Calculated properties

- manganese chromate (Cmcm), 600 K: r2SCAN+U median free path (heat carriers) 10 nm, median speed (heat carriers) 3.0 km/s, median lifetime (heat carriers) 3.3 ps
- UAg$_2$Tl$_2$S$_4$ (C2/m), 300 K: DFT (r2SCAN) median free path (heat carriers) 2.6 nm, median speed (heat carriers) 1.1 km/s, median lifetime (heat carriers) 3.3 ps
- MgCrV(PO<sub>4</sub>)<sub>2</sub>F<sub>2</sub> (P-1), 600 K: r2SCAN+U median free path (heat carriers) 5.2 nm, median speed (heat carriers) 3.5 km/s, median lifetime (heat carriers) 1.6 ps
- barium bromate (C2/c), 300 K: DFT (r2SCAN) median free path (heat carriers) 12 nm, median speed (heat carriers) 2.0 km/s, median lifetime (heat carriers) 5.7 ps